First-principles data

According to MACE-MPA-0 (machine-learned potential), Ag2HgGeTe4 (#121) has a G_VRH of 11.00 GPa, an isotropic Young's modulus in the Voigt–Reuss–Hill (VRH) scheme of 29.77 GPa, a stiffness matrix element C11 of 43.89 GPa, a stiffness matrix element C12 of 28.69 GPa, a stiffness matrix element C13 of 29.37 GPa and a stiffness matrix element C33 of 40.91 GPa. At the SevenNet-l3i5+D3(BJ) (machine-learned potential) level, Ba2LuPO6 (#225) shows a G_VRH of 86.40 GPa, an isotropic Young's modulus in the Voigt–Reuss–Hill (VRH) scheme of 224.1 GPa, a νH of 0.297, a longitudinal sound velocity vl (polycrystalline) of 6.320 km s⁻¹, a transverse elastic wave velocity in the polycrystal of 3.398 km s⁻¹ and a θD from elastic constants of 482.9 K.